First-principles data

Compound  Space group  Case  Theory  Theoretical band gap [eV]
cubic magnesium monosulfide  F-43m, no. 216  -  SOGGA11  3.5
triclinic Al3GaO4  P1, no. 1  -1.2% uniaxial strain parallel to [001]  HSE06  3.4